DFT results

Formula & Space group & Functional & Result \\
\hline
BeCdSn2P4 & I-4 & r2SCAN+rVV10 & volume of the unit cell 357.0 Å³; number of formula units Z 2 \\
BiSO & I4/mmm & PET-OMAD-S (machine-learned potential) & cell volume 221.3 Å³; number of formula units Z 4; volume per atom 18.44 Å³ \\